DFT (r2SCAN) gives hexagonal Cu3Ni2Sr (P6/mmm, #191) a worst-axis ρ0λ of 14.1 ×10⁻¹⁶ Ω m².